{"formula": "Au4Zn", "sg": "I4/m", "xc": "r2SCAN meta-GGA", "mean imaginary part of the interband dielectric function from 800 to 2500 nm": 15}
{"formula": "YScSeS", "sg": "R3m", "xc": "r2SCAN meta-GGA", "plasmonic quality factor −ε_1/ε_2 at 633 nm": 0.59, "solar absorptivity of the opaque material [%]": 48, "luminous transmittance of a 10 nm thick film [%]": 49, "bandwidth of hyperbolic dispersion [eV]": 0.00, "mean imaginary part of the interband dielectric function from 800 to 2500 nm": 36}